Within r²SCAN, the iron germanide Fe₅Ge (space group C2/m) is found to have a unit cell volume (12 atoms) of 143.4 Å³.
Within MACE-MPA-0 (machine-learned potential), SnSiO₄ (space group P4̄2₁m) is found to have a unit cell volume (12 atoms) of 122.1 Å³ and a volume per atom of 10.17 Å³.